- Ti-Nb-Rh compound Ti2Nb8Rh in C2/m, #12: r2SCAN meta-GGA ΔEf -0.08 eV/atom
- La4Se7S in P1: r2SCAN with spin–orbit coupling valence-band spin splitting 0.00 meV, α (VB spin splitting) 0.06 eV Å, magnitude of the conduction-band spin splitting 0.00 meV